First-principles data

When rhombohedral PbLa2Br2 (R-3m, no. 166) is calculated with r2SCAN+rVV10, the calculated min. direct gap (incl. SOC) is 0.55 eV.
When K3Hg3(SO3)2Br5 (Pnma) is calculated with r2SCAN, the calculated min. direct gap (incl. SOC) is 2.69 eV.
When monoclinic PbTeF6 (P21/c, no. 14) is calculated with r2SCAN, the calculated min. direct gap (incl. SOC) is 4.73 eV.